Compound, Theory, Result
Ti(0001) grown on Ba2Bi2O5(100), r2SCAN+rVV10, d_min (film–substrate) 1.94 Å; dipole potential step across the interface 1.18 eV
R-3m PdCoO2(01-12) on C2/c Y2GeO5(10-1), r2SCAN+rVV10, d_min (film–substrate) 1.92 Å; dipole potential step across the interface 0.23 eV
P4mm BaTiO3(110) on F-43m SiGe(110), r2SCAN+rVV10, d_min (film–substrate) 1.69 Å
Gd2BiO2(001) grown on ZrMo2O8(001), r2SCAN+rVV10, d_min (film–substrate) 2.25 Å; dipole potential step across the interface -1.25 eV